Computed values

[HSE06] NaGaWO5 in No. 15: computed bandgap energy = 3.89 eV
[r2SCAN+rVV10] Ba2Sn3S8 in C2/m: slope of E_g versus pressure = 53.0 meV/GPa, computed volumetric deformation potential of the energy gap = -2.61 eV, computed derivative of the smallest direct gap with respect to ln V = -0.10 eV, bulk modulus B = 49.3 GPa
[HSE06] BaWO3F2 in No. 40 (remark: without LO-TO splitting): maximum zone-center phonon frequency (no LO-TO splitting) = 990 cm^-1
[r2SCAN+U] V2O3F in No. 63: EFG tensor eigenvalue V_zz for F = -7.54 ×10²¹ V/m², quadrupole asymmetry parameter for fluorine = 0.38
[MACE-MPA-0 (machine-learned potential)] CrTi2MoN4 in No. 160: G_VRH = 97.36 GPa, VRH-averaged elastic modulus E = 259.6 GPa, C11 = 394.1 GPa, C12 = 177.9 GPa, C13 = 214.9 GPa, C33 = 335.6 GPa
[r2SCAN+rVV10] C8H7N3 in No. 14: V/N = 9.1 Å³/atom
[r2SCAN] BaNi2Al in Pmmn: C44 = 12.7 GPa, C55 = 12.0 GPa, C66 = 33.2 GPa
[r2SCAN+rVV10] zirconium tritelluride in No. 63: bare Drude plasma energy = 3.32 eV, smallest eigenvalue of the unscreened plasma frequency tensor = 0.78 eV, lowest plasmon frequency = 17.07 eV, solar absorptivity of the opaque material = 58 %, visible transmittance T_vis at a film thickness of 10 nm = 47 %, width of the hyperbolic region = 0.08 eV
[r2SCAN] Gd3InO6 in No. 148, at 600 K: ω at 50% κ_ph accumulation (100 nm grains) = 62 cm^-1, ω at 90% κ_ph accumulation (100 nm grains) = 150 cm^-1
[r2SCAN+U] CaY2MoO6 in No. 1: EFG tensor eigenvalue V_zz for Ca = 2.05 ×10²¹ V/m², quadrupole asymmetry parameter for calcium = 0.45, absolute value of the nuclear quadrupole coupling constant of calcium = 2.02 MHz, maximum calcium nuclear quadrupole resonance (NQR) frequency = 0.424 MHz, EFG tensor eigenvalue V_zz for Mo = -10.9 ×10²¹ V/m², quadrupole asymmetry parameter for molybdenum = 0.26
[r2SCAN+rVV10] Tl2CeAs2O6 in No. 12: hull distance = 51 meV per atom, crystal binding energy relative to isolated atoms = 4.76 eV per atom, theoretical density = 6.97 g cm⁻³, E_form (SOC) = -1.800 eV per atom
[AM05] Y2CrAlO6 in No. 123 (remark: not the ground state): max. atomic spin moment m_s = 2.602 μB
[r2SCAN] Ti3C2As in No. 194, (10-10) facet: vacuum work function = 4.44 eV
[HSE06] CaPbTi2O6 in No. 38: computed bandgap energy = 3.71 eV
[r2SCAN] ZrNiAu in No. 107: bare Drude plasma energy = 4.32 eV, smallest eigenvalue of the unscreened plasma frequency tensor = 3.84 eV, lowest plasmon frequency = 12.38 eV, interband threshold energy E_ib = 0.59 eV, solar absorptivity of the opaque material = 51 %, visible transmittance T_vis at a film thickness of 10 nm = 20 %
[PET-OMAD-S+D3(BJ) (machine-learned potential)] CO2 in R-3c: lowest zone-centre optic mode frequency (negative when imaginary) = 27.01 cm^-1